Simulation summary

ReBr5 (space group P-1) by HSE06 → theoretical least direct gap 0.28 eV
rubidium calcium niobate (RbCa2Nb3O10) (space group P4/mmm, no. 123) by HSE06 → theoretical least direct gap 3.60 eV, density 4.38 g/cm³, energy above competing phases 40 meV/atom
CsP2Pa (space group R-3m, no. 166) by HSE06 → theoretical least direct gap 2.07 eV, theoretical band gap with spin-orbit coupling 1.96 eV, theoretical least direct gap with spin-orbit coupling 2.04 eV
CsHfKS3 (space group C2/c, no. 15) by HSE06 → theoretical least direct gap 3.35 eV, theoretical band gap with spin-orbit coupling 3.20 eV, theoretical least direct gap with spin-orbit coupling 3.34 eV
Bi4Pd4Zr3 (space group I-42m, no. 121) by HSE06 → theoretical least direct gap 1.24 eV, theoretical band gap with spin-orbit coupling 0.54 eV, theoretical least direct gap with spin-orbit coupling 1.10 eV
Co3Cr4O24P6 (space group P-1, no. 2) by HSE06 → theoretical least direct gap 3.98 eV
HoNa2Se4Tm (space group P2/m, no. 10) by HSE06 (remark: 4f levels left out) → theoretical least direct gap 2.66 eV
AlPSZn (space group R3m, no. 160) by HSE06 → theoretical least direct gap 3.12 eV, theoretical band gap with spin-orbit coupling 2.98 eV
BiF12Mg3Rb2 (space group R-3m, no. 166) by HSE06 → theoretical least direct gap 2.63 eV, theoretical band gap with spin-orbit coupling 1.43 eV
CaTiGe2O6 (space group P21/c) by HSE06 → theoretical least direct gap 3.29 eV
C34H38N4O2 (space group P-1, no. 2) by HSE06 → theoretical least direct gap 1.78 eV, theoretical band gap with spin-orbit coupling 1.74 eV
C11H17N5S2 (space group P-1) by r2SCAN+rVV10 → theoretical least direct gap 2.42 eV